DFT results

Formula  Symmetry  Functional  Result
W3GeSi5  Fmm2, no. 42  PBEsol  cell volume V 492.0 Å³; number of formula units Z 4; volume per atom 13.67 Å³
HfZnAl2  Cmmm, no. 65  PBEsol  conventional cell volume 129.3 Å³; number of formula units Z 2; volume per atom 16.16 Å³